{"formula": "rhombohedral F6 Mn1 Zn1", "sg": "No. 148", "case": "600 K", "xc": "r²SCAN+U", "intragranular κ_lat along the a axis (grain size 100 nm) [W/(m·K)]": 2.2, "b-axis lattice thermal conductivity of a single 100 nm grain [W/(m·K)]": 2.2, "lattice contribution to the thermal conductivity along c within one grain of size 100 nm [W/(m·K)]": 2.8}
{"formula": "PbFCl-type terbium oxychloride", "case": "300 K", "xc": "r2SCAN", "intragranular κ_lat along the a axis (grain size 100 nm) [W/(m·K)]": 6.2, "b-axis lattice thermal conductivity of a single 100 nm grain [W/(m·K)]": 6.2, "lattice contribution to the thermal conductivity along c within one grain of size 100 nm [W/(m·K)]": 1.2}
{"formula": "10H-silicon carbide", "sg": "No. 156", "case": "600 K", "xc": "r2SCAN", "intragranular κ_lat along the a axis (grain size 100 nm) [W/(m·K)]": 67, "b-axis lattice thermal conductivity of a single 100 nm grain [W/(m·K)]": 67, "lattice contribution to the thermal conductivity along c within one grain of size 100 nm [W/(m·K)]": 40}
{"formula": "CdSb2O6", "sg": "P-31m", "case": "at 300 K", "xc": "r2SCAN", "intragranular κ_lat along the a axis (grain size 100 nm) [W/(m·K)]": 7.5, "b-axis lattice thermal conductivity of a single 100 nm grain [W/(m·K)]": 7.5, "lattice contribution to the thermal conductivity along c within one grain of size 100 nm [W/(m·K)]": 3.9}
{"formula": "triclinic Mo1 O6 Sr1 V1", "sg": "No. 1", "case": "300 K", "xc": "r²SCAN+U", "intragranular κ_lat along the a axis (grain size 100 nm) [W/(m·K)]": 3.0, "b-axis lattice thermal conductivity of a single 100 nm grain [W/(m·K)]": 2.9, "lattice contribution to the thermal conductivity along c within one grain of size 100 nm [W/(m·K)]": 1.5}
{"formula": "δ-aluminium hydroxide", "case": "300 K", "xc": "r2SCAN", "intragranular κ_lat along the a axis (grain size 100 nm) [W/(m·K)]": 9.0, "b-axis lattice thermal conductivity of a single 100 nm grain [W/(m·K)]": 9.2, "lattice contribution to the thermal conductivity along c within one grain of size 100 nm [W/(m·K)]": 10}
{"formula": "hexagonal Ba2 Bi2 Mn2 O1", "sg": "No. 194", "case": "300 K", "xc": "r²SCAN+rVV10", "intragranular κ_lat along the a axis (grain size 100 nm) [W/(m·K)]": 2.5, "b-axis lattice thermal conductivity of a single 100 nm grain [W/(m·K)]": 2.5, "lattice contribution to the thermal conductivity along c within one grain of size 100 nm [W/(m·K)]": 2.0}
{"formula": "rhombohedral Be1 S2 Zn1", "sg": "No. 160", "case": "600 K", "xc": "r2SCAN", "intragranular κ_lat along the a axis (grain size 100 nm) [W/(m·K)]": 7.6, "b-axis lattice thermal conductivity of a single 100 nm grain [W/(m·K)]": 7.6, "lattice contribution to the thermal conductivity along c within one grain of size 100 nm [W/(m·K)]": 4.5}
{"formula": "trigonal Bi1 Ga1 O6 Se1", "sg": "No. 163", "case": "600 K", "xc": "r2SCAN", "intragranular κ_lat along the a axis (grain size 100 nm) [W/(m·K)]": 2.6, "b-axis lattice thermal conductivity of a single 100 nm grain [W/(m·K)]": 2.6, "lattice contribution to the thermal conductivity along c within one grain of size 100 nm [W/(m·K)]": 2.0}
{"formula": "CaV2O6", "sg": "C2/m", "case": "at 300 K", "xc": "r2SCAN", "intragranular κ_lat along the a axis (grain size 100 nm) [W/(m·K)]": 1.8, "b-axis lattice thermal conductivity of a single 100 nm grain [W/(m·K)]": 6.0, "lattice contribution to the thermal conductivity along c within one grain of size 100 nm [W/(m·K)]": 2.7}
{"formula": "orthorhombic B1 Pr1 S3", "sg": "No. 33", "case": "600 K", "xc": "r2SCAN", "intragranular κ_lat along the a axis (grain size 100 nm) [W/(m·K)]": 0.58, "b-axis lattice thermal conductivity of a single 100 nm grain [W/(m·K)]": 0.65, "lattice contribution to the thermal conductivity along c within one grain of size 100 nm [W/(m·K)]": 0.95}
{"formula": "Cu2NiSiO5", "sg": "C2/m", "case": "at 600 K", "xc": "r²SCAN+U", "intragranular κ_lat along the a axis (grain size 100 nm) [W/(m·K)]": 2.2, "b-axis lattice thermal conductivity of a single 100 nm grain [W/(m·K)]": 1.8, "lattice contribution to the thermal conductivity along c within one grain of size 100 nm [W/(m·K)]": 2.9}
{"formula": "trigonal O6 Rh1 Ru1 Sr1", "sg": "No. 149", "case": "600 K", "xc": "r2SCAN", "intragranular κ_lat along the a axis (grain size 100 nm) [W/(m·K)]": 3.1, "b-axis lattice thermal conductivity of a single 100 nm grain [W/(m·K)]": 3.1, "lattice contribution to the thermal conductivity along c within one grain of size 100 nm [W/(m·K)]": 1.3}
{"formula": "tetragonal As1 F1 Ra1 Zn1", "sg": "No. 129", "case": "300 K", "xc": "r2SCAN", "intragranular κ_lat along the a axis (grain size 100 nm) [W/(m·K)]": 2.9, "b-axis lattice thermal conductivity of a single 100 nm grain [W/(m·K)]": 2.9, "lattice contribution to the thermal conductivity along c within one grain of size 100 nm [W/(m·K)]": 1.4}
{"formula": "alpha-potassium yttrium tungstate", "case": "600 K", "xc": "r2SCAN", "intragranular κ_lat along the a axis (grain size 100 nm) [W/(m·K)]": 1.4, "b-axis lattice thermal conductivity of a single 100 nm grain [W/(m·K)]": 1.1, "lattice contribution to the thermal conductivity along c within one grain of size 100 nm [W/(m·K)]": 1.9}
{"formula": "VFe4AlSi2", "sg": "R-3m", "case": "at 600 K", "xc": "r2SCAN", "intragranular κ_lat along the a axis (grain size 100 nm) [W/(m·K)]": 20, "b-axis lattice thermal conductivity of a single 100 nm grain [W/(m·K)]": 20, "lattice contribution to the thermal conductivity along c within one grain of size 100 nm [W/(m·K)]": 18}
{"formula": "triclinic Al1 Ga1 Se3 Te1 Zn1", "sg": "No. 1", "case": "300 K", "xc": "r²SCAN+rVV10", "intragranular κ_lat along the a axis (grain size 100 nm) [W/(m·K)]": 3.6, "b-axis lattice thermal conductivity of a single 100 nm grain [W/(m·K)]": 3.6, "lattice contribution to the thermal conductivity along c within one grain of size 100 nm [W/(m·K)]": 4.4}
{"formula": "monoclinic B1 Bi1 Ni2 O10 P2", "sg": "No. 11", "case": "600 K", "xc": "r²SCAN+U", "intragranular κ_lat along the a axis (grain size 100 nm) [W/(m·K)]": 1.5, "b-axis lattice thermal conductivity of a single 100 nm grain [W/(m·K)]": 1.5, "lattice contribution to the thermal conductivity along c within one grain of size 100 nm [W/(m·K)]": 1.7}
{"formula": "MnSc2S4", "sg": "C2/m", "case": "at 300 K", "xc": "r2SCAN", "intragranular κ_lat along the a axis (grain size 100 nm) [W/(m·K)]": 1.7, "b-axis lattice thermal conductivity of a single 100 nm grain [W/(m·K)]": 3.7, "lattice contribution to the thermal conductivity along c within one grain of size 100 nm [W/(m·K)]": 2.4}
{"formula": "Ba(BrO3)2", "sg": "C2/c", "case": "at 300 K", "xc": "r2SCAN", "intragranular κ_lat along the a axis (grain size 100 nm) [W/(m·K)]": 1.2, "b-axis lattice thermal conductivity of a single 100 nm grain [W/(m·K)]": 0.73, "lattice contribution to the thermal conductivity along c within one grain of size 100 nm [W/(m·K)]": 1.1}
{"formula": "hexagonal Mn3 O8 Ti1", "sg": "No. 186", "case": "300 K", "xc": "r²SCAN+U", "intragranular κ_lat along the a axis (grain size 100 nm) [W/(m·K)]": 11, "b-axis lattice thermal conductivity of a single 100 nm grain [W/(m·K)]": 11, "lattice contribution to the thermal conductivity along c within one grain of size 100 nm [W/(m·K)]": 7.1}
{"formula": "trigonal Ni3 P2 Se8", "sg": "No. 164", "case": "600 K", "xc": "r²SCAN+rVV10", "intragranular κ_lat along the a axis (grain size 100 nm) [W/(m·K)]": 0.81, "b-axis lattice thermal conductivity of a single 100 nm grain [W/(m·K)]": 0.81, "lattice contribution to the thermal conductivity along c within one grain of size 100 nm [W/(m·K)]": 0.59}
{"formula": "tetragonal Be1 C1 N2", "sg": "No. 122", "case": "600 K", "xc": "r2SCAN", "intragranular κ_lat along the a axis (grain size 100 nm) [W/(m·K)]": 6.0, "b-axis lattice thermal conductivity of a single 100 nm grain [W/(m·K)]": 6.0, "lattice contribution to the thermal conductivity along c within one grain of size 100 nm [W/(m·K)]": 11}
{"formula": "alpha-quartz-type boron arsenate", "case": "300 K", "xc": "r2SCAN", "intragranular κ_lat along the a axis (grain size 100 nm) [W/(m·K)]": 5.0, "b-axis lattice thermal conductivity of a single 100 nm grain [W/(m·K)]": 5.0, "lattice contribution to the thermal conductivity along c within one grain of size 100 nm [W/(m·K)]": 8.7}
{"formula": "monoclinic Al1 In1 Te3", "sg": "No. 9", "case": "600 K", "xc": "r²SCAN+rVV10", "intragranular κ_lat along the a axis (grain size 100 nm) [W/(m·K)]": 0.87, "b-axis lattice thermal conductivity of a single 100 nm grain [W/(m·K)]": 0.64, "lattice contribution to the thermal conductivity along c within one grain of size 100 nm [W/(m·K)]": 1.0}
{"formula": "Sr5SeS4", "sg": "C2/m", "case": "at 300 K", "xc": "r²SCAN+rVV10", "intragranular κ_lat along the a axis (grain size 100 nm) [W/(m·K)]": 4.3, "b-axis lattice thermal conductivity of a single 100 nm grain [W/(m·K)]": 5.0, "lattice contribution to the thermal conductivity along c within one grain of size 100 nm [W/(m·K)]": 4.4}
{"formula": "monoclinic Hf1 S1 Se1", "sg": "No. 11", "case": "300 K", "xc": "r²SCAN+rVV10", "intragranular κ_lat along the a axis (grain size 100 nm) [W/(m·K)]": 6.5, "b-axis lattice thermal conductivity of a single 100 nm grain [W/(m·K)]": 7.3, "lattice contribution to the thermal conductivity along c within one grain of size 100 nm [W/(m·K)]": 0.90}
{"formula": "scheelite-type rubidium periodate", "case": "300 K", "xc": "r2SCAN", "intragranular κ_lat along the a axis (grain size 100 nm) [W/(m·K)]": 0.85, "b-axis lattice thermal conductivity of a single 100 nm grain [W/(m·K)]": 0.85, "lattice contribution to the thermal conductivity along c within one grain of size 100 nm [W/(m·K)]": 0.76}
{"formula": "tetragonal ordered Cd0.5Zn0.5SiAs2", "sg": "No. 82", "case": "600 K", "xc": "r2SCAN", "intragranular κ_lat along the a axis (grain size 100 nm) [W/(m·K)]": 2.8, "b-axis lattice thermal conductivity of a single 100 nm grain [W/(m·K)]": 2.8, "lattice contribution to the thermal conductivity along c within one grain of size 100 nm [W/(m·K)]": 2.1}
{"formula": "orthorhombic neodymium oxytungstate (Nd2WO6)", "sg": "No. 19", "case": "600 K", "xc": "r2SCAN", "intragranular κ_lat along the a axis (grain size 100 nm) [W/(m·K)]": 1.5, "b-axis lattice thermal conductivity of a single 100 nm grain [W/(m·K)]": 1.5, "lattice contribution to the thermal conductivity along c within one grain of size 100 nm [W/(m·K)]": 1.5}
{"formula": "Aurivillius-phase Bi2W2O9", "sg": "No. 60", "case": "300 K", "xc": "r2SCAN", "intragranular κ_lat along the a axis (grain size 100 nm) [W/(m·K)]": 1.1, "b-axis lattice thermal conductivity of a single 100 nm grain [W/(m·K)]": 2.0, "lattice contribution to the thermal conductivity along c within one grain of size 100 nm [W/(m·K)]": 2.5}
{"formula": "olivine Mn2GeS4", "case": "300 K", "xc": "r2SCAN", "intragranular κ_lat along the a axis (grain size 100 nm) [W/(m·K)]": 1.2, "b-axis lattice thermal conductivity of a single 100 nm grain [W/(m·K)]": 1.7, "lattice contribution to the thermal conductivity along c within one grain of size 100 nm [W/(m·K)]": 2.1}